- C6H4O4N2·2H2O (P-1): r2SCAN+rVV10 unit cell volume (Z = 1) 186.3 Å³
- HoIn3Te4 (R-3m): DFT-r2SCAN unit cell volume (hexagonal axes) 775.7 Å³, number of atoms in the cell 24
- HfIrAu (Cmcm): OFR2 unit cell volume 208.0 Å³, number of formula units Z 4, volume per atom 17.33 Å³
- Cd1 Mg2 O4 Zn1 (P4/mmm): PBE+U unit cell volume 87.42 Å³, number of formula units Z 1